Simulation summary

When Ca3AlO (111) (Pm-3m, No. 221) (top layer O, then Ca3Al) is calculated with r²SCAN, the work function is 3.43 eV.
When HfNb15 (Pm-3m, No. 221) is calculated with r²SCAN, the superconducting temperature at other mu star (0.10) is 21 K and the superconducting temperature at other mu star (0.16) is 16 K.
When Ga_Si in quartz (silicon dioxide) (P3221, No. 154) is calculated with HSE06 (remark: further charges may be stable), the zero phonon line (electron capture at charge 0) is 6.38 eV, the relaxation energy (electron capture at charge 0) is 1.55 eV, the mean phonon energy (electron capture at charge 0) is 83 meV, the lower bound on the Huang Rhys factor (electron capture at charge 0) is 18.8, the classical barrier to nonradiative capture (electron capture at charge 0) is 3.77 eV and the emission peak if radiative (electron capture at charge 0) is 4.83 eV.
We ran r2SCAN shifted to the HSE06 gap on Tl2MnHf2S6 (C2/m, No. 12) and found that its theoretical onset above band gap is 0.29 eV, its onset of direct absorption at 10 per μm is 2.74 eV, its direct absorption at 589 nm is 0.00 per μm and its efficiency of an ideal solar cell 0.5 μm thick by direct absorption is 13.7 %.
When ZrPt2S2Se4 (Cm) is calculated with r2SCAN+D3(BJ) (remark: doubtful), the hole mass (harmonic mean over directions) is 0.937 m_e.
When La6RhIr2Au (R3, No. 146) is calculated with r²SCAN, the mean Bader basin volume (La) is 28.1 Å³, the mean Bader basin volume (Rh) is 34.6 Å³, the mean Bader basin volume (Ir) is 36.4 Å³ and the mean Bader basin volume (Au) is 38.9 Å³.
We ran r²SCAN on γ′-Cu3Al and found that its permittivity at 633 nm (ε1) is -14 and its permittivity at 633 nm (ε2) is 5.4.
We ran HSE06 on cesium hexachloropalladate (Fm-3m, No. 225) and found that its theoretical band gap is 2.48 eV.
When Sr2CaCu4O8 (Cmmm, No. 65) is calculated with r²SCAN, the width of hyperbolic range is 0.64 eV and the mean interband ε2 from 800 to 2500 nm is 4.9.
When YIr4Ga6 (001) (I-42m, No. 121) (d_slab = 9.2 Å) is calculated with r²SCAN, the mean distance to the nearest neighbour is 2.502 Å, the distance between the film's outermost nuclei is 8.146 Å and the shortest distance between two atoms is 2.408 Å.
We ran LDA+SOC on SiGe4C (P3m1) (+0.75% uniaxial strain along [1-100]) and found that its theoretical band gap is 0.00 eV.
When Cd2Sn2AsP3 (C2, No. 5) is calculated with G0W0 with spin-orbit coupling, the theoretical band gap is 0.84 eV.